Calculated properties

At the r²SCAN+rVV10 level, tetragonal Bi6LaCa (P4/mmm) shows an average interband ε₂ between 800 and 2500 nm of 43.